| formula | space group | case | method | surface energy γ [J m-2] |
|---|---|---|---|---|
| Fe3Al2Si | P-3m1 | (11-20) surface | r2SCAN meta-GGA | 1.70 |